Computed values

[r2SCAN shifted to the HSE06 gap] PuScSrO₆ [#163]: direct absorption onset at α = 1 μm⁻¹ = 3.30 eV, theoretical offset of the absorption onset above the band gap = 0.15 eV, direct absorption onset at α = 10 μm⁻¹ = 3.63 eV, direct absorption coefficient at 589 nm = 0.00 per μm, ideal PCE at 0.5 μm absorber thickness (direct transitions only) = 2.2 %
[r2SCAN+rVV10 shifted to the HSE06 gap] C₆H₄N₂O₇ [#4]: direct absorption onset at α = 1 μm⁻¹ = 3.10 eV, theoretical offset of the absorption onset above the band gap = 0.01 eV, direct absorption onset at α = 10 μm⁻¹ = 3.11 eV, direct absorption coefficient at 589 nm = 0.00 per μm, ideal PCE at 0.5 μm absorber thickness (direct transitions only) = 3.5 %
[r2SCAN shifted to the HSE06 gap] W₄YNa₅O₁₆ [#88]: direct absorption onset at α = 1 μm⁻¹ = 6.29 eV, theoretical offset of the absorption onset above the band gap = 0.11 eV, direct absorption onset at α = 10 μm⁻¹ = 6.39 eV, direct absorption coefficient at 589 nm = 0.00 per μm, ideal PCE at 0.5 μm absorber thickness (direct transitions only) = 0.0 %
[r2SCAN+rVV10 shifted to the HSE06 gap] LaIn2GaBr6 [R3]: direct absorption onset at α = 1 μm⁻¹ = 3.82 eV, theoretical offset of the absorption onset above the band gap = 0.25 eV, direct absorption onset at α = 10 μm⁻¹ = 4.01 eV, direct absorption coefficient at 589 nm = 0.00 per μm, ideal PCE at 0.5 μm absorber thickness (direct transitions only) = 0.4 %
[r2SCAN+U shifted to the HSE06 gap] MoSrF₅ [#15]: direct absorption onset at α = 1 μm⁻¹ = 4.51 eV, theoretical offset of the absorption onset above the band gap = 0.43 eV, direct absorption onset at α = 10 μm⁻¹ = 7.31 eV, direct absorption coefficient at 589 nm = 0.00 per μm, ideal PCE at 0.5 μm absorber thickness (direct transitions only) = 0.0 %
[r2SCAN+rVV10 shifted to the HSE06 gap] C₁₀H₈Br₂CdCl₂N₂ [#14]: direct absorption onset at α = 1 μm⁻¹ = 4.81 eV, theoretical offset of the absorption onset above the band gap = 0.14 eV, direct absorption onset at α = 10 μm⁻¹ = 4.89 eV, direct absorption coefficient at 589 nm = 0.00 per μm, ideal PCE at 0.5 μm absorber thickness (direct transitions only) = 0.0 %
[r2SCAN+U shifted to the HSE06 gap] CaVP2O7 [P21/c]: direct absorption onset at α = 1 μm⁻¹ = 4.69 eV, theoretical offset of the absorption onset above the band gap = 0.58 eV, direct absorption onset at α = 10 μm⁻¹ = 8.01 eV, direct absorption coefficient at 589 nm = 0.00 per μm, ideal PCE at 0.5 μm absorber thickness (direct transitions only) = 0.0 %
[r2SCAN+rVV10 shifted to the HSE06 gap] C₁₀H₁₀CaO₈S₂ [#2]: direct absorption onset at α = 1 μm⁻¹ = 3.72 eV, theoretical offset of the absorption onset above the band gap = 0.00 eV, direct absorption onset at α = 10 μm⁻¹ = 4.01 eV, direct absorption coefficient at 589 nm = 0.00 per μm, ideal PCE at 0.5 μm absorber thickness (direct transitions only) = 0.5 %
[r2SCAN+rVV10 shifted to the HSE06 gap] ThBa₃S₇ [#44]: direct absorption onset at α = 1 μm⁻¹ = 3.29 eV, theoretical offset of the absorption onset above the band gap = 0.41 eV, direct absorption onset at α = 10 μm⁻¹ = 4.11 eV, direct absorption coefficient at 589 nm = 0.00 per μm, ideal PCE at 0.5 μm absorber thickness (direct transitions only) = 1.7 %
[r2SCAN+U+rVV10 shifted to the HSE06 gap] MnRbAsCl₆ [#149]: direct absorption onset at α = 1 μm⁻¹ = 4.56 eV, theoretical offset of the absorption onset above the band gap = 0.10 eV, direct absorption onset at α = 10 μm⁻¹ = 4.63 eV, direct absorption coefficient at 589 nm = 0.00 per μm, ideal PCE at 0.5 μm absorber thickness (direct transitions only) = 0.0 %
[r2SCAN+rVV10 shifted to the HSE06 gap] RbNaSrBr4 [P21/m]: direct absorption onset at α = 1 μm⁻¹ = 5.21 eV, theoretical offset of the absorption onset above the band gap = 0.10 eV, direct absorption onset at α = 10 μm⁻¹ = 6.33 eV, direct absorption coefficient at 589 nm = 0.00 per μm, ideal PCE at 0.5 μm absorber thickness (direct transitions only) = 0.0 %
[r2SCAN shifted to the HSE06 gap] CdCuNaF₆ [#163]: direct absorption onset at α = 1 μm⁻¹ = 4.09 eV, theoretical offset of the absorption onset above the band gap = 0.09 eV, direct absorption onset at α = 10 μm⁻¹ = 4.18 eV, direct absorption coefficient at 589 nm = 0.00 per μm, ideal PCE at 0.5 μm absorber thickness (direct transitions only) = 0.0 %
[r2SCAN shifted to the HSE06 gap] TiRaF₆ [#166]: direct absorption onset at α = 1 μm⁻¹ = 6.98 eV, theoretical offset of the absorption onset above the band gap = 0.19 eV, direct absorption onset at α = 10 μm⁻¹ = 7.22 eV, direct absorption coefficient at 589 nm = 0.00 per μm, ideal PCE at 0.5 μm absorber thickness (direct transitions only) = 0.0 %
[r2SCAN shifted to the HSE06 gap] Sr₂GeO₄ [#14]: direct absorption onset at α = 1 μm⁻¹ = 5.80 eV, theoretical offset of the absorption onset above the band gap = 0.28 eV, direct absorption onset at α = 10 μm⁻¹ = 6.54 eV, direct absorption coefficient at 589 nm = 0.00 per μm, ideal PCE at 0.5 μm absorber thickness (direct transitions only) = 0.0 %
[r2SCAN+rVV10 shifted to the HSE06 gap] NiH₃IO₆·6H₂O [#7]: direct absorption onset at α = 1 μm⁻¹ = 5.72 eV, theoretical offset of the absorption onset above the band gap = 1.41 eV, direct absorption onset at α = 10 μm⁻¹ = 6.62 eV, direct absorption coefficient at 589 nm = 0.00 per μm, ideal PCE at 0.5 μm absorber thickness (direct transitions only) = 0.0 %
[r2SCAN+rVV10 shifted to the HSE06 gap] C₇H₂F₄N₂O [#14]: direct absorption onset at α = 1 μm⁻¹ = 5.22 eV, theoretical offset of the absorption onset above the band gap = 0.47 eV, direct absorption onset at α = 10 μm⁻¹ = 5.25 eV, direct absorption coefficient at 589 nm = 0.00 per μm, ideal PCE at 0.5 μm absorber thickness (direct transitions only) = 0.0 %
[r2SCAN shifted to the HSE06 gap] Yb₂Te₂S₂O₁₃ [#2]: direct absorption onset at α = 1 μm⁻¹ = 4.30 eV, theoretical offset of the absorption onset above the band gap = 0.00 eV, direct absorption onset at α = 10 μm⁻¹ = 7.84 eV, direct absorption coefficient at 589 nm = 0.00 per μm, ideal PCE at 0.5 μm absorber thickness (direct transitions only) = 0.0 %
[r2SCAN shifted to the HSE06 gap] K2CaAs2O7 [P21/c]: direct absorption onset at α = 1 μm⁻¹ = 6.17 eV, theoretical offset of the absorption onset above the band gap = 0.41 eV, direct absorption onset at α = 10 μm⁻¹ = 6.80 eV, direct absorption coefficient at 589 nm = 0.00 per μm, ideal PCE at 0.5 μm absorber thickness (direct transitions only) = 0.0 %
[r2SCAN+U shifted to the HSE06 gap] MgCo2V2O8 [C2/m]: direct absorption onset at α = 1 μm⁻¹ = 3.74 eV, theoretical offset of the absorption onset above the band gap = 0.07 eV, direct absorption onset at α = 10 μm⁻¹ = 3.86 eV, direct absorption coefficient at 589 nm = 0.00 per μm, ideal PCE at 0.5 μm absorber thickness (direct transitions only) = 0.4 %
[r2SCAN+rVV10 shifted to the HSE06 gap] C₂₂H₁₆Cl₂CuN₈O₈ [#2]: direct absorption onset at α = 1 μm⁻¹ = 4.14 eV, theoretical offset of the absorption onset above the band gap = 0.94 eV, direct absorption onset at α = 10 μm⁻¹ = 4.18 eV, direct absorption coefficient at 589 nm = 0.00 per μm, ideal PCE at 0.5 μm absorber thickness (direct transitions only) = 0.1 %
[r2SCAN+rVV10 shifted to the HSE06 gap] C20H15NO3 [P-1]: direct absorption onset at α = 1 μm⁻¹ = 2.80 eV, theoretical offset of the absorption onset above the band gap = 0.06 eV, direct absorption onset at α = 10 μm⁻¹ = 2.83 eV, direct absorption coefficient at 589 nm = 0.00 per μm, ideal PCE at 0.5 μm absorber thickness (direct transitions only) = 6.6 %
[r2SCAN shifted to the HSE06 gap] Mg₂GeSiN₄ [#31]: direct absorption onset at α = 1 μm⁻¹ = 4.28 eV, theoretical offset of the absorption onset above the band gap = 0.31 eV, direct absorption onset at α = 10 μm⁻¹ = 5.32 eV, direct absorption coefficient at 589 nm = 0.00 per μm, ideal PCE at 0.5 μm absorber thickness (direct transitions only) = 0.0 %
[r2SCAN shifted to the HSE06 gap] AlGaBaO₄ [#5]: direct absorption onset at α = 1 μm⁻¹ = 5.49 eV, theoretical offset of the absorption onset above the band gap = 0.14 eV, direct absorption onset at α = 10 μm⁻¹ = 6.19 eV, direct absorption coefficient at 589 nm = 0.00 per μm, ideal PCE at 0.5 μm absorber thickness (direct transitions only) = 0.0 %
[r2SCAN+rVV10 shifted to the HSE06 gap] InBr₂ [#52]: direct absorption onset at α = 1 μm⁻¹ = 3.24 eV, theoretical offset of the absorption onset above the band gap = 0.44 eV, direct absorption onset at α = 10 μm⁻¹ = 3.65 eV, direct absorption coefficient at 589 nm = 0.00 per μm, ideal PCE at 0.5 μm absorber thickness (direct transitions only) = 3.2 %
[r2SCAN+rVV10 shifted to the HSE06 gap] C9H20Cl2O4Ti [P-1]: direct absorption onset at α = 1 μm⁻¹ = 4.19 eV, theoretical offset of the absorption onset above the band gap = 0.01 eV, direct absorption onset at α = 10 μm⁻¹ = 4.72 eV, direct absorption coefficient at 589 nm = 0.00 per μm, ideal PCE at 0.5 μm absorber thickness (direct transitions only) = 0.0 %
[r2SCAN shifted to the HSE06 gap + SOC] RbP₂IO₈ [#12]: direct absorption onset at α = 1 μm⁻¹ = 3.61 eV, theoretical offset of the absorption onset above the band gap = 0.19 eV, direct absorption onset at α = 10 μm⁻¹ = 3.64 eV, direct absorption coefficient at 589 nm = 0.00 per μm, ideal PCE at 0.5 μm absorber thickness (direct transitions only) = 0.8 %
[r2SCAN+rVV10 shifted to the HSE06 gap] C₁₅H₁₃NO₄ [#2]: direct absorption onset at α = 1 μm⁻¹ = 3.52 eV, theoretical offset of the absorption onset above the band gap = 0.02 eV, direct absorption onset at α = 10 μm⁻¹ = 3.55 eV, direct absorption coefficient at 589 nm = 0.00 per μm, ideal PCE at 0.5 μm absorber thickness (direct transitions only) = 1.2 %
[r2SCAN+rVV10 shifted to the HSE06 gap] C₆H₅N₃O₄ [#2]: direct absorption onset at α = 1 μm⁻¹ = 3.26 eV, theoretical offset of the absorption onset above the band gap = 0.01 eV, direct absorption onset at α = 10 μm⁻¹ = 3.31 eV, direct absorption coefficient at 589 nm = 0.00 per μm, ideal PCE at 0.5 μm absorber thickness (direct transitions only) = 2.5 %
[r2SCAN+rVV10 shifted to the HSE06 gap] C₆H₁₀Cu₄I₄N₈S₂ [#2]: direct absorption onset at α = 1 μm⁻¹ = 3.15 eV, theoretical offset of the absorption onset above the band gap = 0.06 eV, direct absorption onset at α = 10 μm⁻¹ = 4.23 eV, direct absorption coefficient at 589 nm = 0.00 per μm, ideal PCE at 0.5 μm absorber thickness (direct transitions only) = 2.9 %
[r2SCAN+rVV10 shifted to the HSE06 gap] Co(NH₃)₆(SeCN)Cl₂ [#12]: direct absorption onset at α = 1 μm⁻¹ = 4.35 eV, theoretical offset of the absorption onset above the band gap = 0.15 eV, direct absorption onset at α = 10 μm⁻¹ = 4.49 eV, direct absorption coefficient at 589 nm = 0.00 per μm, ideal PCE at 0.5 μm absorber thickness (direct transitions only) = 0.0 %
[r2SCAN shifted to the HSE06 gap] NiNaCsH₆ [#149]: direct absorption onset at α = 1 μm⁻¹ = 5.14 eV, theoretical offset of the absorption onset above the band gap = 0.43 eV, direct absorption onset at α = 10 μm⁻¹ = 5.45 eV, direct absorption coefficient at 589 nm = 0.00 per μm, ideal PCE at 0.5 μm absorber thickness (direct transitions only) = 0.0 %
[r2SCAN+rVV10 shifted to the HSE06 gap] PaCaBr₆ [#12]: direct absorption onset at α = 1 μm⁻¹ = 4.44 eV, theoretical offset of the absorption onset above the band gap = 1.22 eV, direct absorption onset at α = 10 μm⁻¹ = 5.60 eV, direct absorption coefficient at 589 nm = 0.00 per μm, ideal PCE at 0.5 μm absorber thickness (direct transitions only) = 0.3 %